First-principles data

Q: What does DFT-r2SCAN give for monoclinic SrNb(PO$_4$)$_2$ in C2/m?
A: The EFG tensor eigenvalue V$_{zz}$ for Sr is -7.06 ×10²¹ V/m², the asymmetry parameter of the electric field gradient at Sr is 0.57, the magnitude of e²qQ/h at the Sr site is 52.1 MHz, the highest pure quadrupole resonance frequency of strontium is 8.45 MHz, the EFG tensor eigenvalue V$_{zz}$ for Nb is -9.50 ×10²¹ V/m² and the asymmetry parameter of the electric field gradient at Nb is 0.53.